Calculated properties

crystal, symmetry, method, unit-cell volume [Å³], number of formula units Z
rammelsbergite (NiAs2), Pnnm, r²SCAN, 97.46, 2